First-principles data

At the HISS level, a nanosheet of CoO8Cl2 [R-3] (layer number N = 1) shows a surface electron affinity of 3.85 eV.

According to r²SCAN+U, perovskite KCoF3 has a mean Bader charge (K) of 0.90 e, a mean Bader charge (Co) of 1.54 e and a mean Bader charge (F) of -0.81 e.

At the r²SCAN+rVV10 level, ordered InTe0.5S2.5 [P1] shows a formation energy of -0.37 eV per atom.

At the r2SCAN level, SrAuO2 [C2/m] (remark: without LO-TO splitting) shows a highest zone-center phonon of 588 cm⁻¹.

According to r2SCAN, PbWO3(SeO3) [P-1] has an electron effective mass of 1.40 electron masses.

According to r²SCAN+rVV10, TlSrVS4 [P21/m] has an elastic constant (C44) of 8.9 GPa, an elastic constant (C55) of 16.9 GPa, an elastic constant (C66) of 4.9 GPa, an elastic constant (C15) of -13.1 GPa, an elastic constant (C25) of -1.2 GPa and an elastic constant (C35) of 2.9 GPa.

At the r²SCAN+rVV10 level, LaZrRh [P4/nmm] shows a computed band gap of 0.00 eV.

At the r2SCAN level, Sr3Zn4Sn2 [C2/m] shows an interband ε2 (0.5 eV) of 12, an interband ε2 (0.75 eV) of 15, an interband ε2 (1 eV) of 25, an interband ε2 (1.25 eV) of 31, an interband ε2 (1.5 eV) of 28 and an interband ε2 (2 eV) of 15.

At the r²SCAN+D4 level, fluorite EuF2 shows an isotropic shear modulus of 33.1 GPa, an isotropic Young's modulus of 87.1 GPa, an isotropic Poisson's ratio of 0.315, an elastic constant C11 of 126 GPa, an elastic constant C12 of 54.7 GPa and an elastic constant C13 of 54.7 GPa. As measured, it has a shear modulus of 30.81 GPa (fluorite, 300 K, Hill average, ultrasonic pulse), a Poisson's ratio of 0.294 (fluorite, single crystal, 300 K, Hill average of single-crystal constants, ultrasonic pulse), a C11 of 121.6 GPa (fluorite, single crystal, 77 K, ultrasonic) and a C12 of 43.4 GPa (fluorite, single crystal, 300 K, ultrasonic).

At the r²SCAN+SOC level, InAl5P6 [C222] shows a computed smallest direct gap of 1.963 eV.

According to r2SCAN, W3Rh5 [Cmmm] has a colour CIELAB (L*) of 85, a colour CIELAB (a*) of 0.00, a colour CIELAB (b*) of 2 and a colour CIELAB (C*) of 2.

At the r²SCAN+rVV10 level, CsIBr4 [C2/c] shows an electron density of states mass of 7.9 m_e, an effective density of conduction states at 300 K of 5.5e+20 per cm³, a distance to the next conduction band of 0.00 eV, a hole mass of 3.4 m_e, a hole density of states mass of 7.4 m_e and an effective density of valence states at 300 K of 5e+20 per cm³.

According to HISS, the (10-10) surface of Y3Ni2AuIn3 [P-62m] (19.5 Å film) has a work function of 3.51 eV.

According to r²SCAN+rVV10, BaCuAs [P-6m2] has an energy above hull of 0.0 meV/atom, a cohesive energy of 4.05 eV/atom and a density of 6.21 g/cm³.

At the r²SCAN+rVV10 level, C28H38Br2Cu2N2P2PtS2 [P-1] shows a gap slope with pressure of 1.7 meV/GPa, a computed gap slope with log volume of -0.02 eV, a computed least direct gap slope with log volume of 0.87 eV and a hydrostatic bulk modulus of 10.0 GPa.

According to r²SCAN+rVV10, the Nb2O5 (100) (B-type pentoxide type)–Re (0001) interface (remark: this method failed a lab check: a work of adhesion's change between two substrates) has a work of separation of 1.47 J/m², a work of adhesion (at most twice the metal's surface energy) of 1.47 J/m² and a contact angle of 123 degrees.

According to BLYP, InI [Cmcm] (remark: it relaxed far from the starting structure) has a formation energy of -0.65 eV per atom. As measured, InI (Cmcm) has a formation enthalpy of -116 kJ/mol (298 K).

According to r²SCAN+rVV10, La3BiS6 [Cmc2_1] (remark: has imaginary modes; without LO-TO splitting) has a highest zone-center phonon of 308 cm⁻¹.

At the r²SCAN+U level, FePdSbO6 [P-31c] (at 300 K) shows a lattice thermal conductivity within one 100 nm grain (a) of 8.3 W/(m K), a lattice thermal conductivity within one 100 nm grain (b) of 8.3 W/(m K) and a lattice thermal conductivity within one 100 nm grain (c) of 6.8 W/(m K).

According to r2SCAN, MgCu2In [P6_3/mmc] has a mean Bader charge (Mg) of 1.58 e, a mean Bader charge (Cu) of -0.77 e and a mean Bader charge (In) of -0.05 e.

At the PBEsol, with the gap widened to HSE06's level, MgTe [F-43m] shows an electronic permittivity with the gap widened to HSE06's of 4.9 and a static permittivity with the gap widened to HSE06's of 7.1.

At the rev-vdW-DF2 level, Y2CBr2 [R-3m] shows a formation energy of -1.40 eV per atom.

According to r²SCAN+rVV10, K3Pt4Tl4 [I-43m] has a bulk modulus of 66 GPa.

At the r²SCAN with HSE06 band edges level, a PtSn2 contact to AlSb (001) (remark: this method failed its lab check) shows an electron barrier of 0.80 eV and a hole barrier of 0.78 eV.

At the r2SCAN level, the (001) surface of Ir5Al6 [Immm] (19.0 Å film) shows a mean distance to the nearest neighbour of 2.536 Å, a distance between the film's outermost nuclei of 17.14 Å and a shortest distance between two atoms of 2.473 Å.

According to r2SCAN, 6H-Ba3ZnSb2O9 has a hole mass (in the ab plane) of 2.0 m_e and a hole mass (along c) of 3.5 m_e.

At the r²SCAN + spin-orbit coupling level, n-type conduction in Li2SiO3 [Cmc2_1] shows a Seebeck coefficient at 600 K (doping 1e+18 per cm³) of -509 μV/K, a Seebeck coefficient at 600 K (doping 1e+19 per cm³) of -313 μV/K and a Seebeck coefficient at 600 K (doping 1e+20 per cm³) of -136 μV/K.

At the r2SCAN level, HgAl2S4 [I-4] shows a static dielectric constant of 9.9.

According to PBEsol, Ca3PCl3 [Cmmm] has a lowest optical phonon at the zone centre (negative if imaginary) of 70.19 cm⁻¹, a mean electronic relative permittivity of 4.627 and a long-wavelength refractive index (mean over directions) of 2.151.

At the r2SCAN level, VFeIrAl [F-43m] shows a states at the Fermi level of 0.38 per eV per atom.

According to r²SCAN+U, CsVP2O7 [P2_1/c] has a site moments (V) of 1.55 μB.

According to PBEsol, Ga5AlSb5As [P3m1] has a volume of 27.5 Å³ per atom.